DFT results

- NaScSnCl₆ (P3̄1c, trigonal): r2SCAN+rVV10 volume per atom 25.9 Å3/atom
- IrMo₃Te₅ (P1̄, triclinic), without spin polarization: r2SCAN+rVV10 E_coh 4.50 eV atom⁻¹, density of states at the Fermi level 0.37 per eV per atom